Computed values

We ran TPSS on CaYNO (space group P4/mmm) and found that its unit cell volume is 57.43 Å³, its number of atoms in the cell is 4 and its volume per atom is 14.36 Å³.